Calculated properties

dimolybdenum nitride (Mo2N) (P6$_3$/mmc) / DFT-r2SCAN / lattice vibrational entropy at 50 K 2.7 J/(mol K) / lattice vibrational entropy at 100 K 14.1 J/(mol K) / lattice vibrational entropy at 200 K 41.4 J/(mol K) / lattice vibrational entropy at 298 K 63.9 J/(mol K) / lattice vibrational entropy at 600 K 110.7 J/(mol K) / lattice vibrational entropy at 1000 K 147.6 J/(mol K)